Computed values

Formula & Symmetry & System & Theory & Remark & Result \\
\hline
cubic TiC(100)/hexagonal MoS2(0001) & - & - & r²SCAN+rVV10 & - & shortest distance across 2.80 Å; interface dipole -0.03 eV \\
Ga5Ge2 & Cmce & - & r²SCAN & - & formation energy 0.05 eV per atom \\
hafnium molybdenum nitride HfMoN & No. 129 & - & r²SCAN & - & colour CIELAB (L*) 70; colour CIELAB (a*) 6; colour CIELAB (b*) -6; colour CIELAB (C*) 9 \\
indium gallium aluminum phosphide In2Ga2AlP5 & No. 44 & - & PET-OMAD-S+D3(BJ) (machine-learned potential) & - & lowest optical phonon at the zone centre (negative if imaginary) 53.83 cm⁻¹; mean lattice thermal conductivity at 300 K 21.80 W/(m K); mean lattice thermal conductivity at 300 K with a single isotope of each element 22.03 W/(m K) \\
potassium samarium yttrium selenide K3Sm2YSe6 & No. 12 & - & HSE & 4f levels left out & computed band gap 2.68 eV \\
cubic RuAl(111)/cubic Rb2PbCl6(111) & - & - & r²SCAN+rVV10 with HSE06 band edges & this method failed a lab check: a barrier's change between two metals on one substrate & electron barrier -0.420 eV; hole barrier 2.70 eV \\
strontium palladium fluoride Sr2PdF6 & No. 64 & - & r²SCAN & - & electronic permittivity 2.44; ionic permittivity 3.76; refractive index 1.56; birefringence 0.035; reflectance below the gap 0.048; electronic polarisability 10.8 Å³ per formula unit \\
baddeleyite-type hafnium(IV) oxide & - & nitrogen–nitrogen complex (N_i–N_i) & PBE0 & - & transition level above valence band (+4/+2) 1.40 eV; transition level above valence band (+2/0) 2.28 eV; transition level above valence band (0/-1) 3.72 eV; transition level above valence band (-1/-2) 3.78 eV \\
LiCrAmF6 & P21/c & - & HSE & - & sizes of the largest moments within atomic spheres (Am) 5.94 μB; sizes of the largest moments within atomic spheres (Cr) 2.73 μB \\
intermetallic Ba2Ag3AuIn4 & No. 115 & - & r²SCAN & - & states at Fermi level with spin-orbit coupling 0.56 per eV per atom \\
KYP2S6 & P-1 & - & r²SCAN & - & field gradient Vzz (K) 0.74 ×10²¹ V/m²; field gradient's asymmetry (K) 0.55; quadrupole coupling size (K) 1.08 MHz; highest NQR line (K) 0.568 MHz; field gradient Vzz (Y) 5.52 ×10²¹ V/m²; field gradient's asymmetry (Y) 0.39 \\
La2AgAu & Pm & - & r²SCAN & - & formation energy -0.58 eV per atom \\